DFT results

C15 Co₂Y, -0.8% biaxial strain in the (111) plane by PBEsol+DMFT -> long-time d-shell moment in the paramagnet (maximum over sites) 0.337 μB, maximum short-time (τ = 0) d-shell moment 1.482 μB, QP mass enhancement 1.611
tetragonal CoRbBr₄ (No. 141) by r2SCAN+U+rVV10 -> electron effective mass m* 18.00 mₑ
trigonal AlGaBAs₃ (No. 156) by WC -> cell volume per atom 19.8 A^3/atom
CaAl2Se2S2 (Cccm), at 600 K by r2SCAN -> 50% thermal conductivity accumulation frequency 60 cm^-1, 90% thermal conductivity accumulation frequency 389 cm^-1
tetragonal Ga₄Nb₂Zr (No. 139) by r2SCAN -> bulk modulus B0 144 GPa
W3PdB3 (Cmcm) by r2SCAN -> bulk modulus B0 323 GPa
monoclinic C₆H₃Cl₂OTl (No. 14), missing carbon atom (v_{C}), site 4e at 0.46 0.19 0.6, in equilibrium with the phases into which the crystal would decompose by r2SCAN+rVV10 with HSE06 band edges (remark: further charges may be stable) -> energy of defect formation with the Fermi level at the gap centre 0.80 eV
V2Mn3Ga (P-3m1), (11-20) surface by r2SCAN (remark: on (11−20), with the saddle 0.32 eV below the gas) -> r²SCAN barrier height Eb for dissociative chemisorption of gaseous H₂O 0.00 eV